{"formula": "Ge4La2Pd3Pt", "sg": "No. 115", "xc": "r²SCAN", "width of hyperbolic range [eV]": 0.00, "mean interband ε2 from 800 to 2500 nm": 33}
{"formula": "Cs2KCrBr6", "sg": "Fm-3m", "xc": "r2SCAN+U+rVV10", "energy of formation [eV/atom]": -1.65}
{"formula": "Ge2Si", "sg": "No. 70", "xc": "GGA-PBEsol", "density [g/cm³]": 5.521, "mean distance to the nearest neighbour [Å]": 2.653, "lattice constant a [Å]": 5.515, "lattice constant b [Å]": 8.159, "lattice constant c [Å]": 9.269, "mean distance from the Si site to its 10 nearest neighbours [Å]": 2.879}
{"formula": "hexagonal Pt2Si3(0001)/monoclinic La2SiO5(100)", "xc": "r2SCAN+rVV10", "shortest distance across [Å]": 1.73, "interface dipole [eV]": 2.36}
{"formula": "Mg2Pd2Si3", "sg": "No. 12", "xc": "r²SCAN", "mean Bader basin volume (Mg) [Å³]": 6.1, "mean Bader basin volume (Pd) [Å³]": 22.6, "mean Bader basin volume (Si) [Å³]": 17.9}
{"formula": "NO2TaZn", "sg": "No. 140", "xc": "mBEEF", "mean electron mass [m_e]": 0.18}
{"formula": "strontium zinc oxide", "sg": "No. 152", "xc": "MACE-MPA-0 (machine-learned potential)", "energy of formation [eV/atom]": -2.20}
{"formula": "GaO4Rh", "sg": "No. 14", "xc": "HSE", "theoretical least direct gap [eV]": 0.99}
{"formula": "cubic MgCu2(100)/cubic MgO(100)", "xc": "r2SCAN+rVV10", "remark": "this method failed a lab check: work of separation", "work of separation [J/m²]": 0.810}
{"formula": "AlAuTe2", "sg": "No. 72", "case": "Si_{Al}, in the growth limit that most favours this defect", "xc": "r2SCAN+rVV10 with HSE06 band edges", "formation energy with Fermi level in mid gap [eV]": 0.67}
{"formula": "(001) C49 zirconium disilicide surface", "case": "terminated by a half layer of ZrSi2, with ZrSi2 beneath", "xc": "r²SCAN", "tensile surface stress averaged over directions [N/m]": 1.5}
{"formula": "Ga2Sr3Zn4", "sg": "No. 12", "xc": "r²SCAN", "energy of formation [eV/atom]": -0.31}